Calculated properties

DFT (r2SCAN) run on MgGa₂As₂ (P2/m) finished: unit cell volume = 419.6 Å³, number of atoms in the cell = 20
r²SCAN+D3(BJ) run on InAlWO6 (P-31c) finished: unit cell volume = 195.9 Å³, number of atoms in the cell = 18, volume per atom = 10.88 Å³
MACE-MPA-0 (machine-learned potential) run on m-zirconium(IV) oxide finished: unit cell volume (12 atoms) = 147.7 Å³
HSEsol run on Rb₂CuGaBr₆ (Fm-3m) finished: unit cell volume (Z = 4) = 1110 Å³, volume per atom = 27.76 Å³
r²SCAN+rVV10 run on C₅H₇FO₄ (P2₁/c) finished: unit cell volume = 576.6 Å³, number of formula units Z = 4
DFT (r2SCAN) run on PrIrGe₂ (Immm) finished: unit cell volume (32 atoms) = 643.2 Å³, volume per atom = 20.10 Å³
DFT (PBEsol) run on alpha-germanium(II) telluride finished: unit cell volume (hexagonal axes) = 157.1 Å³, number of formula units Z = 3, volume per atom = 26.18 Å³
DFT (r2SCAN) run on Au₃AgIn₃Sb₂ (F222) finished: unit cell volume = 865.6 Å³, number of formula units Z = 4
PET-OMat-S (machine-learned potential) run on NaScBi₂Sb₂ (Pm) finished: unit cell volume = 173.5 Å³, number of formula units Z = 1
PET-OMat-S (machine-learned potential) run on Li₂Ge₂AsP (Pm) finished: unit cell volume = 117.2 Å³, number of formula units Z = 1
BEEF-vdW run on CuZn2AlTe4 (I-42m) finished: unit cell volume = 471.2 Å³, number of atoms in the cell = 16
MACE-MPA-0 (machine-learned potential) run on In₂Al₄P₃Bi₃ (P3m1) (remark: doubtful: it relaxed to a cell whose proportions differ from the given one's by over 8%) finished: unit cell volume (Z = 1) = 336.2 Å³
DFT (PBEsol) run on Nb4Rh (I4/m) finished: unit cell volume = 167.0 Å³, number of formula units Z = 2
r²SCAN+rVV10 run on CuScTe₂ (R3m) finished: unit cell volume (hexagonal axes, Z = 3) = 312.1 Å³, volume per atom = 26.01 Å³
MACE-MPA-0 (machine-learned potential) run on Mg₂PdO₃ (Immm) finished: unit cell volume = 123.6 Å³, number of atoms in the cell = 12, volume per atom = 10.30 Å³
rev-vdW-DF2 run on SnTi₂Se₆ (P-31m) finished: unit cell volume (Z = 1) = 209.3 Å³, volume per atom = 23.25 Å³
SevenNet-l3i5 (machine-learned potential) run on MnFe (Pm-3m) finished: unit cell volume = 22.13 Å³, number of formula units Z = 1
DFT (r2SCAN) run on Al2AmCmO6 (Imm2) finished: unit cell volume = 211.4 Å³, number of atoms in the cell = 20, volume per atom = 10.57 Å³
PET-OMAD-S+D3(BJ) (machine-learned potential) run on MgLa2TiO6 (P21/c) finished: unit cell volume = 242.3 Å³, number of formula units Z = 2
r²SCAN+rVV10 run on SnTaO₄ (C2/c) finished: unit cell volume (Z = 8) = 599.0 Å³
DFT (PBEsol) run on Y₃Fe₂Co₆Ni (R-3m) finished: unit cell volume (hexagonal axes, 36 atoms) = 502.9 Å³, volume per atom = 13.97 Å³
DFT (PBE) run on Cd₇S₃Se₂Te₂ (Imm2) finished: unit cell volume (Z = 2) = 836.0 Å³, volume per atom = 29.86 Å³
PET-MAD-S 1.6 (machine-learned potential) run on Ge₂SiC₂ (R3m) finished: unit cell volume (hexagonal axes, Z = 6) = 395.2 Å³
DFT (r2SCAN) run on Nd3ZnO (Cmcm) finished: unit cell volume = 470.0 Å³, number of formula units Z = 4
PET-OMAD-S (machine-learned potential) run on Mg₂RuAl (P6₃/mmc) finished: unit cell volume (Z = 2) = 138.6 Å³
MACE-MPA-0+D3(BJ) (machine-learned potential) run on Mg₂Al₂Se₃Te₂ (P-3m1) finished: unit cell volume (Z = 1) = 232.6 Å³
r²SCAN+D3(BJ) run on SrHfNb2O8 (P-3m1) finished: unit cell volume (12 atoms) = 201.6 Å³
SevenNet-0 (machine-learned potential) run on Cs₂SnHg₂Te₄ (C2/m) finished: unit cell volume (18 atoms) = 715.0 Å³
DFT (r2SCAN) run on Na3Au (P63/mcm) finished: unit cell volume (Z = 2) = 250.4 Å³
r²SCAN+rVV10 run on cobalt(II) fluorosulfate (CoS₂O₆F₂) (P-3) finished: unit cell volume = 140.9 Å³, number of atoms in the cell = 11, volume per atom = 12.81 Å³
PET-OMAD-S+D3(BJ) (machine-learned potential) run on SiTeO4 (Cmmm) finished: unit cell volume = 131.8 Å³, number of atoms in the cell = 12
DFT (r2SCAN) run on Mg₄RhPd₂Ag (R-3m) finished: unit cell volume (hexagonal axes, 24 atoms) = 381.4 Å³